- Au5Cu (Pmmm): r²SCAN unit cell volume (6 atoms) 99.27 Å³
- HfOS (P4/nmm): r²SCAN unit cell volume (6 atoms) 80.94 Å³, volume per atom 13.49 Å³
- FeNiB2 (Pmn21): MACE-MPA-0 (machine-learned potential) unit cell volume (8 atoms) 63.29 Å³
- Pt: revTPSS volume of the conventional unit cell (4 atoms) 60.09 Å³, volume per atom 15.02 Å³
- Zr2TiSn2Se10 (P3m1): r2SCAN+rVV10 cell volume V (15 atoms) 379.6 Å³
- PtGa (C2): PBEsol volume of the conventional unit cell (Z = 2) 67.32 Å³
- NaBaF3 (Pm-3m): r²SCAN unit-cell volume (Z = 1) 75.05 Å³
- Hf2O (P-31m, trigonal): r²SCAN volume of the conventional unit cell 137.3 Å³, number of formula units Z 3, volume per atom 15.26 Å³
- SrAu3Ag2 (P6/mmm, hexagonal): SevenNet-0 (machine-learned potential) unit cell volume (6 atoms) 131.3 Å³
- SnTe (Pnma): r2SCAN+rVV10 unit-cell volume (Z = 4) 259.1 Å³
- Ba2ZnWO6 (Fm-3m): B3LYP conventional cell volume 554.4 Å³, number of atoms in the cell 40, volume per atom 13.86 Å³
- Na2SrOsCl8 (P2/m, monoclinic): r2SCAN+rVV10 unit cell volume 314.0 Å³, number of formula units Z 1
- RbBaAs (P63/mmc): WC cell volume 201.9 Å³, number of atoms in the cell 6
- BaMoPO6 (P312): PBEsol+U (remark: not the ground state) conventional cell volume (Z = 1) 122.1 Å³, volume per atom 13.56 Å³
- VCu4Ru4 (I4/mmm, tetragonal): PBEsol cell volume V 223.5 Å³, number of formula units Z 2
- NaLi2BiBr6 (R-3, rhombohedral): LDA unit-cell volume (hexagonal axes) 798.9 Å³, number of formula units Z 3, volume per atom 26.63 Å³